Crystal  Symmetry  Theory  Remark  Result  experiment
Sr5Ru2N7  P-1  r²SCAN  -  energy above hull 0.0 meV/atom; cohesive energy 4.58 eV/atom; density 5.06 g/cm³  -
NbMg2N3  Cmc21  r²SCAN  -  energy above hull 44 meV/atom; cohesive energy 5.23 eV/atom; density 3.86 g/cm³  -
HgCuNa2Cl6  P1  r²SCAN+U+rVV10  -  energy above hull 39 meV/atom; density 3.66 g/cm³; formation energy with spin-orbit coupling -1.252 eV/atom  -
BNH2Br2  Cmc21  r²SCAN+rVV10  -  energy above hull 44 meV/atom; cohesive energy 3.81 eV/atom; density 3.14 g/cm³  -
RuHCl6  C2/m  r²SCAN+rVV10  -  energy above hull 31 meV/atom; cohesive energy 2.77 eV/atom; density 2.95 g/cm³  -
C-type RhP3O9  -  r²SCAN  -  energy above hull 8 meV/atom; cohesive energy 5.17 eV/atom; density 3.64 g/cm³  -
Ca2S2O7  P-1  r²SCAN  -  energy above hull 96 meV/atom; cohesive energy 5.02 eV/atom; density 2.96 g/cm³  -
TcKF6  Fm-3m  r²SCAN  -  energy above hull 25 meV/atom; cohesive energy 4.12 eV/atom; density 2.27 g/cm³  -
SnFeMg30O32  P4/mmm  r²SCAN+U  -  energy above hull 65 meV/atom; density 3.82 g/cm³; formation energy with spin-orbit coupling -2.884 eV/atom  -
WFe2Ba3O9  P-3m1  r²SCAN+U  -  energy above hull 0.0 meV/atom; density 7.12 g/cm³  -
RuCu2O5  P4mm  r²SCAN+rVV10  -  energy above hull 179 meV/atom; cohesive energy 4.37 eV/atom; density 3.64 g/cm³  -
YBaNaBr6  P-31c  r²SCAN+rVV10  -  energy above hull 39 meV/atom; cohesive energy 4.00 eV/atom; density 3.80 g/cm³  -
ordered Mg0.5Cd2.5PCl3  P-3m1  r²SCAN+rVV10  -  energy above hull 13 meV/atom; cohesive energy 2.81 eV/atom; density 4.11 g/cm³  -
YbPrSe3  Cmcm  r²SCAN+rVV10  One compound that might be among its lowest competing phases, Pr4Yb11Se22 (structure by analogy, space group C2/m, with 37 atoms in its primitive cell), went uncalculated, so the energy above the hull may be too low  energy above hull 31 meV/atom  -
alpha-beryllium dichloride  -  r²SCAN+rVV10  -  energy above hull 16 meV/atom; cohesive energy 3.86 eV/atom; density 2.04 g/cm³  density = 1.9 g/cm³ (orthorhombic); BeCl2 (phase not stated): cohesive energy = 3.66 eV per atom (heats of formation)
TiHgRb2S4  Fddd  r²SCAN+rVV10  -  energy above hull 50 meV/atom; cohesive energy 3.68 eV/atom; density 3.91 g/cm³; formation energy with spin-orbit coupling -1.231 eV/atom  -
PaBi3Tl3Te8  R-3m  r²SCAN+rVV10  -  energy above hull 25 meV/atom; cohesive energy 3.24 eV/atom; density 7.53 g/cm³; formation energy with spin-orbit coupling -0.398 eV/atom  -
BiPbCsS3  P21/m  r²SCAN+rVV10  -  energy above hull 0.0 meV/atom; cohesive energy 3.46 eV/atom; density 6.10 g/cm³; formation energy with spin-orbit coupling -0.757 eV/atom  -
VNbSr2O6  I4/m  r²SCAN+U  -  energy above hull 0.0 meV/atom; density 5.54 g/cm³  -
Cs6Te2Se  Immm  r²SCAN+rVV10  -  energy above hull 23 meV/atom; cohesive energy 2.63 eV/atom; density 3.82 g/cm³; formation energy with spin-orbit coupling -1.253 eV/atom  -
RbLiNpS3  Cmcm  r²SCAN+rVV10  -  energy above hull 0.0 meV/atom; cohesive energy 4.52 eV/atom; density 4.71 g/cm³; formation energy with spin-orbit coupling -1.748 eV/atom  -
C12H8Br2CuN4Se2  P-1  r²SCAN+rVV10  -  energy above hull 331 meV/atom; cohesive energy 4.86 eV/atom; density 2.70 g/cm³  -
Rb3Nb3O12B2  P31m  r²SCAN  -  energy above hull 0.0 meV/atom; cohesive energy 6.13 eV/atom; density 4.56 g/cm³  -
Sc2AgKBr8  P2/m  r²SCAN+rVV10  -  energy above hull 73 meV/atom; cohesive energy 3.67 eV/atom; density 4.05 g/cm³  -